AlIr$_2$HfY [I$\bar{4}$m2] by MACE-MPA-0 (machine-learned potential) -> wavenumber of the lowest-lying optical phonon at the Brillouin zone centre (negative if imaginary) 81.06 cm-1
Ag9Pt [Pmmm] by PET-MAD-S 1.6 (machine-learned potential) -> wavenumber of the lowest-lying optical phonon at the Brillouin zone centre (negative if imaginary) 26.31 cm-1